Simulation summary

* Y3SiS2 (Immm): r²SCAN absorption of a small sphere in water (400 to 700 nm) 16 μm²/μm³, absorption of a small sphere in water (700 to 1350 nm) 15 μm²/μm³
* ZnGaPS (R3m): r²SCAN+rVV10 volume 20 Å³/atom